According to full matrix elements in PBEsol, on HSE06's bands, wurtzite AlSb (carriers: electrons) has an electron mobility from full matrix elements of 240 cm²/(V s).
At the full matrix elements in PBEsol, on HSE06's bands level, GaZn2AgSe4 in I-42m shows an electron mobility from full matrix elements of 1000 cm²/(V s) and a hole mobility from full matrix elements of 65 cm²/(V s).
At the full matrix elements in PBEsol, on HSE06's bands level, Y2Te3 in Immm shows an electron mobility from full matrix elements of 140 cm²/(V s).